compound & space group & case & functional & remark & result \\
\hline
ordered Sr$_{0.75}$Ca$_{0.25}$HfO$_{3}$ & #6 & H interstitial, in the growth that favours it most & r²SCAN with HSE06 band edges & - & E$_{form}$ at the VBM (q = +1) -1.80 eV; E$_{form}$ at the VBM (q = -1) 6.47 eV \\
CdSe & P63mc & Cd on Se's site, site 2b at 1/3 2/3 0.44, in the growth that favours it most & r²SCAN+rVV10 with HSE06 band edges & further charges may be stable & E$_{form}$ at the VBM (q = +2) -0.23 eV; E$_{form}$ at the VBM (q = 0) 2.29 eV; E$_{form}$ at the VBM (q = -1) 4.38 eV \\